Crystal  Space group  Method  Result
Ba2CuGe2Si  Fmmm  r²SCAN  compression modulus 54 GPa
ordered CdGe0.5Si0.5As2  I-4  HSE06 + SOC  a-axis electrical conductivity per relaxation time σ/τ of the undoped material at 600 K 0.00012 ×10¹⁸ per Ω m s; a-axis electrical conductivity per relaxation time σ/τ of the undoped material at 900 K 0.0067 ×10¹⁸ per Ω m s; c-axis electrical conductivity per relaxation time σ/τ of the undoped material at 600 K 0.00014 ×10¹⁸ per Ω m s; c-axis electrical conductivity per relaxation time σ/τ of the undoped material at 900 K 0.0073 ×10¹⁸ per Ω m s